Simulation summary

1. tetragonal Mg<sub>2</sub>Pt<sub>6</sub>B [P4/mmm]: r2SCAN meta-GGA average volume per atom 14.8 A^3/atom
2. tetragonal LaCuO [P4/nmm]: HISS average volume per atom 20.4 A^3/atom
3. monoclinic CdSnZn<sub>2</sub>Te<sub>4</sub> [C2/m]: DFT (PBEsol) average volume per atom 25.6 A^3/atom
4. monoclinic Ba<sub>2</sub>Ni [C2/m]: r2SCAN+rVV10 average volume per atom 43.4 A^3/atom